Calculated properties

Electron carriers in wurtzite InP was studied in r2SCAN with spin–orbit coupling, where its highest power factor over relaxation time (300 K) equals 1.8 ×10¹⁰ W/(m K² s), its highest power factor over relaxation time (600 K) equals 8.1 ×10¹⁰ W/(m K² s) and its highest power factor over relaxation time (900 K) equals 26 ×10¹⁰ W/(m K² s).

tetragonal ZnCuBaSi2 [I-4m2] was studied in r2SCAN, where its bulk modulus equals 75 GPa.

Within rev-vdW-DF2, a neutral interstitial N atom in tetragonal RhPdSrGe2 [P4/nmm] (30-atom supercell, referenced to the pure elements) (remark: doubtful: it includes the strain energy of another functional's geometry) is found to have a formation energy of 0.7 eV.

Within r2SCAN, tetragonal Ta3Si [I-4] is found to have a resistivity times mean free path along worst axis of 44.4 ×10⁻¹⁶ Ω m².

Bi4CdO9 [P2/c] was studied in r2SCAN, where its shear modulus equals 38 GPa and its Young's modulus equals 100 GPa.

monoclinic C8H12N6O6 [P21/c] was studied in r2SCAN, where its r2SCAN gap without the coupling equals 1.11 eV.

Within r2SCAN, rhombohedral ZnPd8Sr3 [R3m] is found to have a resistivity times mean free path along worst axis of 19.5 ×10⁻¹⁶ Ω m².

Within r2SCAN+rVV10, tetragonal CdZnTe2(100) [zincblende (110)] deposited on cubic Si(110) is found to have a work of separation of 1.32 J/m², a shortest distance across of 2.32 Å and an interface dipole of -0.629 eV.

Within HSE06, trigonal W3KCl9 [P-31m] is found to have a calculated least direct gap of 1.48 eV.

Within HSE06, monoclinic Yb3K2RbS6 [C2/m] (remark: doubtful: a missing or small moment may come from starting with too little spin, or none) is found to have a density of states within about 0.4 eV of the Fermi level of 0.596 states/eV per atom.

Within HSE06, trigonal Co2Ca3H12 [P-3m1] is found to have a calculated band gap of 4.3 eV.

Within r2SCAN, hexagonal Hg2La [P6/mmm] is found to have a width of hyperbolic range of 0.00 eV and a mean interband ε2 from 800 to 2500 nm of 30.